A self-trapped electron in InTe (R-3m) was studied in r2SCAN+rVV10 (remark: no self-trapped carrier was found), where its self-trapping energy EST equals 0.00 eV. A self-trapped hole in Cd3ZnTe4 (P-43m) was studied in r2SCAN+rVV10 (remark: no self-trapped carrier was found), where its self-trapping energy EST equals 0.00 eV. A self-trapped hole (STH) in orthorhombic C₄H₇ClN₂Na₂O₄S (#74) was studied in r2SCAN+rVV10 (remark: no self-trapped carrier was found), where its self-trapping energy EST equals 0.00 eV. Within r2SCAN, a self-trapped hole (STH) in orthorhombic Cs(NH₃)NH₂ (#62) is found to have a self-trapping energy EST of 0.73 eV, a height of the level above the top of the valence band of 1.66 eV, a lattice distortion energy of 0.93 eV and a barrier height for site-to-site hopping of 0.06 eV. A self-trapped hole (STH) in orthorhombic La₃CuO₂S₃ (#62) was studied in r2SCAN (remark: no self-trapped carrier was found), where its self-trapping energy EST equals 0.00 eV. Within r2SCAN, a small electron polaron in monoclinic LaAg₃P₂S₈ (#15) is found to have a self-trapping energy EST of 0.33 eV, a level position below the CBM of 1.55 eV and a lattice distortion energy of 1.22 eV. Within r2SCAN+rVV10, a self-trapped hole (STH) in orthorhombic Ba₂ZnSb₂ (#72) (remark: no self-trapped carrier was found) is found to have a self-trapping energy EST of 0.00 eV. A self-trapped hole in C6H5K2NaO7 (P-1) was studied in r2SCAN+rVV10, where its self-trapping energy EST equals 1.06 eV, its height of the level above the top of the valence band equals 2.95 eV and its lattice distortion energy equals 1.89 eV. Within r2SCAN, a small electron polaron in rhombohedral CaSc₂TiO₆ (#146) is found to have a self-trapping energy EST of 0.83 eV, a level position below the CBM of 1.82 eV and a lattice distortion energy of 0.99 eV. Within r2SCAN+rVV10, a self-trapped hole (STH) in monoclinic BiTeI (#11) (remark: no self-trapped carrier was found) is found to have a self-trapping energy EST of 0.00 eV. A small electron polaron in monoclinic C₆H₄CsNO₃ (#14) was studied in r2SCAN+rVV10, where its self-trapping energy EST equals 0.53 eV, its level position below the CBM equals 1.20 eV, its lattice distortion energy equals 0.67 eV and its barrier height for site-to-site hopping equals 0.21 eV. A small electron polaron in monoclinic BaBiBS₄ (#12) was studied in r2SCAN, where its self-trapping energy EST equals 0.56 eV, its level position below the CBM equals 1.94 eV and its lattice distortion energy equals 1.38 eV. Within r2SCAN, a small electron polaron in double perovskite Ba₂TmNbO₆ is found to have a self-trapping energy EST of 0.18 eV, a level position below the CBM of 0.97 eV and a lattice distortion energy of 0.79 eV. Within r2SCAN, a self-trapped hole (STH) in monoclinic SrCa₃Hf₄O₁₂ (#6) is found to have a self-trapping energy EST of 0.72 eV, a height of the level above the top of the valence band of 1.92 eV, a lattice distortion energy of 1.20 eV and a barrier height for site-to-site hopping of 0.41 eV. A self-trapped hole (STH) in tetragonal Y₂O₂Te (#139) was studied in r2SCAN (remark: no self-trapped carrier was found), where its self-trapping energy EST equals 0.00 eV. Within r2SCAN, a self-trapped hole in BaMgO2 (Cmcm) is found to have a self-trapping energy EST of 0.39 eV, a height of the level above the top of the valence band of 1.17 eV and a lattice distortion energy of 0.78 eV. A self-trapped hole (STH) in wolframite-type MgWO₄ (#13) was studied in r2SCAN, where its self-trapping energy EST equals 0.71 eV, its height of the level above the top of the valence band equals 1.91 eV, its lattice distortion energy equals 1.20 eV and its barrier height for site-to-site hopping equals 0.22 eV. Within r2SCAN, a self-trapped hole in Bi2O3 (P21/c) is found to have a self-trapping energy EST of 0.30 eV, a height of the level above the top of the valence band of 0.97 eV and a lattice distortion energy of 0.67 eV. Within r2SCAN+rVV10, a self-trapped hole (STH) in tetragonal AgMg₂GaTe₄ (#121) (remark: no self-trapped carrier was found) is found to have a self-trapping energy EST of 0.00 eV. A self-trapped hole (STH) in double perovskite Ba₂YTaO₆ (#225) was studied in r2SCAN (remark: The perfect crystal gains by a distortion that a defect or a carrier set off in another calculation, so it is probably unstable at 0 K, and these numbers are for the undistorted form), where its self-trapping energy EST equals 0.47 eV, its height of the level above the top of the valence band equals 1.82 eV and its lattice distortion energy equals 1.35 eV. Within r2SCAN, a self-trapped hole in InAlN2 (Pna21) (remark: no self-trapped carrier was found) is found to have a self-trapping energy EST of 0.00 eV. A small electron polaron in monoclinic C₁₈H₃₂CdN₆O₈ (#5) was studied in r2SCAN+rVV10, where its self-trapping energy EST equals 1.21 eV, its level position below the CBM equals 3.75 eV and its lattice distortion energy equals 2.54 eV. Within r2SCAN+rVV10, a small electron polaron in monoclinic BaPtCl₆ (#15) is found to have a self-trapping energy EST of 0.52 eV, a level position below the CBM of 1.39 eV and a lattice distortion energy of 0.87 eV. A self-trapped electron in C4H6N8S2 (P21/c) was studied in r2SCAN+rVV10, where its self-trapping energy EST equals 1.28 eV, its level position below the CBM equals 2.53 eV, its lattice distortion energy equals 1.25 eV and its barrier height for site-to-site hopping equals 0.60 eV. A self-trapped electron in zinc-blende CdS (F-43m) was studied in r2SCAN (remark: no self-trapped carrier was found), where its self-trapping energy EST equals 0.00 eV. A small electron polaron in orthorhombic Li(NH₃)BH₄ (#62) was studied in r2SCAN+rVV10 (remark: no self-trapped carrier was found), where its self-trapping energy EST equals 0.00 eV. Within r2SCAN, a small electron polaron in orthorhombic AlTaO₄ (#60) is found to have a self-trapping energy EST of 0.25 eV, a level position below the CBM of 0.91 eV and a lattice distortion energy of 0.66 eV. A small electron polaron in HP2-SiS₂ (#14) was studied in r2SCAN (remark: no self-trapped carrier was found), where its self-trapping energy EST equals 0.00 eV. Within r2SCAN+rVV10, a small electron polaron in monoclinic ScVTe₂O₈ (#14) is found to have a self-trapping energy EST of 0.67 eV, a level position below the CBM of 1.66 eV, a lattice distortion energy of 0.99 eV and a barrier height for site-to-site hopping of 0.29 eV. A self-trapped electron in Ga2SiSe (I-42d) was studied in r2SCAN (remark: no self-trapped carrier was found), where its self-trapping energy EST equals 0.00 eV.